formula, space group, functional, result
Ba2HfO4, I4/mmm, r²SCAN, conventional cell volume (14 atoms) 234.1 Å³; volume per atom 16.72 Å³
P (elemental phosphorus), "P6₃/mmc, No. 194", optB86b-vdW, conventional cell volume 149.0 Å³; number of atoms in the cell 10; volume per atom 14.90 Å³
Ce3Rh2Ge2, Pbcm, r²SCAN, conventional cell volume (28 atoms) 613.8 Å³
BaPd₇ClF₁₅, "R3, No. 146", r²SCAN, "conventional cell volume (hexagonal axes, 72 atoms) 1005 Å³"